Task: estimate the r²SCAN result for a (010)-oriented monoclinic Al3N4Sc surface (Cm).
Answer: specific surface energy 1.89 J m-2

Q: What does r²SCAN give for the (11-2) surface of beta-RuP4 (P-1)?
A: The specific surface energy is 1.20 J m-2.

Q: What does r²SCAN give for a (0001)-oriented Hf2NSn MAX phase surface?
A: The specific surface energy is 1.49 J m-2.

Task: estimate the r²SCAN+rVV10 result for a (331)-oriented cubic manganese telluride surface (F-43m) (remark: may be polar).
Answer: specific surface energy 0.58 J m-2

Task: estimate the r²SCAN result for a (10-11)-oriented rhombohedral CrLiO3 surface (R3c).
Answer: specific surface energy 0.25 J m-2

Q: What does r²SCAN give for a (310)-oriented tetragonal rutile tin dioxide surface?
A: The specific surface energy is 1.64 J m-2.

Task: estimate the r²SCAN result for the (100) surface of TiMnH (Pmma).
Answer: specific surface energy 1.78 J m-2

Q: What does r²SCAN+rVV10 give for the (331) surface of Rh2InAl (Fm-3m)?
A: The specific surface energy is 1.94 J m-2.